DFT results

When MgNiO3 (No. 148) is calculated with r²SCAN+U+rVV10, the smallest vertical gap to the next band up among states near the conduction band edge is 0.01 eV, the m*e along the lightest axis is 4.65 mₑ, the heaviest principal electron mass is 6.56 mₑ, the energy separation between the CBM and the opposite-spin conduction band edge is 0.00 eV, the energy separation to the next conduction band at the CBM is 0.32 eV and the closest approach in energy of the top valence band to the next lower band around the VBM is 0.00 eV.